| formula | space group | method | result |
|---|---|---|---|
| NaYSeS | Cm, #8 | DFT (r2SCAN) | conventional cell volume (Z = 6) 579.1 Å³; volume per atom 24.13 Å³ |
| intermetallic La4Ni2Ru | I-42d, #122 | r2SCAN+rVV10 | unit cell volume (Z = 4) 690.5 Å³ |
| GaP2 | Pa-3 | r2SCAN+D3(BJ)-ATM+SOC | cell volume 211.5 Å³; number of formula units Z 4; volume per atom 17.63 Å³ |
| LiAgAsCl6 | C2, #5 | DFT (r2SCAN) | conventional cell volume 468.2 Å³; number of atoms in the cell 18 |
| SrHCl | P4/nmm | PBE+D3(BJ) | volume of the unit cell 115.0 Å³; number of formula units Z 2; volume per atom 19.16 Å³ |
| cubic antiperovskite Mg3AsN | - | DFT (r2SCAN) | unit-cell volume (5 atoms) 74.30 Å³ |
| intermetallic PtCu3 | Pmmm, #47 | SevenNet-l3i5 (machine-learned potential) | volume of the conventional unit cell 51.40 Å³; number of atoms in the cell 4; volume per atom 12.85 Å³ |
| GaSBr | C2/m, #12 | r2SCAN+rVV10 | volume of the unit cell (12 atoms) 309.9 Å³ |
| Rb2LiInCl6 (rubidium lithium indium chloride) | R-3m, #166 | DFT-PBEsol | unit-cell volume (hexagonal axes) 1569 Å³; number of formula units Z 6 |
| FeNbSe2 (iron niobium selenide) | P3m1, #156 | r2SCAN+rVV10 | volume of the conventional unit cell (Z = 1) 81.44 Å³; volume per atom 20.36 Å³ |
| In4GaAlAs6 | Cm | DFT (LDA) | unit-cell volume (24 atoms) 623.1 Å³ |
| FrScS2 (francium scandium sulfide) | P63/mmc, #194 | hybrid DFT (HSE06) | cell volume V 212.4 Å³; number of formula units Z 2; volume per atom 26.55 Å³ |
| RhAs | Pnma | DFT (r2SCAN) | unit cell volume (Z = 4) 124.9 Å³ |
| 1T-platinum(IV) selenide | P-3m1, #164 | PBE+D3(BJ) | volume of the unit cell 59.35 Å³; number of formula units Z 1 |
| Mg2AsPO7 | Cm, #8 | DFT (r2SCAN) | cell volume V (22 atoms) 246.4 Å³; volume per atom 11.20 Å³ |
| CuYSn | P63mc | PET-OMAD-S (machine-learned potential) | cell volume V 124.7 Å³; number of formula units Z 2; volume per atom 20.78 Å³ |